DFT results

Within PBEsol, Fe2 Nb1 Sb2 V1 (space group #115) is found to have a shear modulus (Hill average) of 70.16 GPa, a Young's modulus (Hill average) of 186.3 GPa, a highest zone-centre vibration of the computed cell of 343.5 cm⁻¹, an energy of mixing from NbFeSb and VFeSb in the F-43m structure of 14.12 meV/atom, a Poisson's ratio (Hill average) of 0.328 and a longitudinal speed of sound in a polycrystal of 5.694 km/s.